Calculated properties

- Mg2ZnCd2S5 (Imm2): LDA average electron effective mass 0.18 m0
- GdF3 (Pnma): r2SCAN modulus of rigidity 54.7 GPa, Young's modulus (Y) 143 GPa, Poisson coefficient 0.31, D_calc 7.08 g/cm3, bulk modulus B 123 GPa, universal anisotropy factor A_U 0.42; vs lab value: density = 7.047 g/cm³ (orthorhombic YF3 type, X-ray density, X-ray diffraction)
- C6Br4O6Ru2 (C2/m), at 8 GPa: HSE06+D3 computed minimum direct band gap 3.397 eV
- K2AgSbS4 (Pnn2): r2SCAN+rVV10 C11 45.1 GPa, C12 21.5 GPa, C13 16.2 GPa, C22 43.5 GPa, C23 14.8 GPa, C33 39.6 GPa
- Ti3TaC2N2 (R-3m): r2SCAN D_calc 7.76 g/cm3, E_hull (compound itself excluded from the hull) 20 meV atom⁻¹, cohesive energy E_c 7.26 eV per atom, total DOS at the Fermi energy 0.35 per eV per atom
- InGaPSb (Pmm2), +3% uniaxial strain along [100], other dimensions held: r2SCAN minimum optical phonon frequency ω_min at the Γ point (imaginary modes negative) 36.64 cm⁻¹
- Mg2GaPN4 (Pmn21), Ga vacancy, in the growth that favours it most: r2SCAN with HSE06 band edges formation energy in the +3 charge state with the Fermi level at the valence band maximum 5.12 eV, formation energy in the +2 charge state with the Fermi level at the valence band maximum 5.37 eV, formation energy in the -2 charge state with the Fermi level at the valence band maximum 9.46 eV, formation energy in the -3 charge state with the Fermi level at the valence band maximum 11.93 eV
- Pd2PtB (Pmmn): r2SCAN intraband plasma frequency 5.67 eV, √⟨v_F²⟩ 6.69 ×10⁵ m/s, λ × ρ_0 11.0 ×10⁻¹⁶ Ω m², ω_p,min 4.90 eV, plasma frequency along the direction where it is highest 6.32 eV, resistivity × MFP along the best axis 9.57 ×10⁻¹⁶ Ω m²
- Zr2VPt9 (P4/mmm): r2SCAN saturation magnetisation μ_0M_s 0.10 T, degree of spin polarisation at the Fermi energy 33 %
- BaTi2(P2O7)2 (C2/c): r2SCAN+U formation energy relative to the convex hull 8 meV atom⁻¹, D_calc 3.53 g/cm3
- Nb2MoO8 (P21/c): DD-r2SCANH with spin-orbit coupling difference between the lowest direct and fundamental band gaps (E_dir − E_g) in DD-r2SCANH 0.00 eV
- α-Al (100) on top of tetragonal SrHBr (001): r2SCAN+rVV10 (remark: this method failed a lab check: work of separation) interfacial work of separation 0.234 J/m^2
- PdPt2Te3Se3 (R3): HSE06 density of states within about 0.2 eV of the Fermi energy 0.276 states/eV per atom
- C (Fd-3m), nitrogen-nitrogen pair (N_C–N_C): r2SCAN pair binding energy (energy cost of separating the pair) for (N_C-N_C)^{+} formed from N_C^{0} + N_C^{+} 1.73 eV, pair binding energy (energy cost of separating the pair) for (N_C-N_C)^{0} formed from N_C^{0} + N_C^{0} 3.67 eV
- perovskite Ti3AlN (100) on top of cubic AlSb (100): r2SCAN+rVV10 (remark: this method failed a lab check: work of separation) interfacial work of separation 1.68 J/m^2
- BaAlSn3 (Cmcm): r2SCAN main component V_zz of the EFG tensor at Ba -3.70 ×10²¹ V/m², electric field gradient asymmetry η at the barium nucleus 0.00, Ba quadrupolar coupling magnitude 21.1 MHz, position of the highest-frequency peak in the barium NQR spectrum 10.6 MHz, main component V_zz of the EFG tensor at Al -0.61 ×10²¹ V/m², electric field gradient asymmetry η at the aluminum nucleus 0.39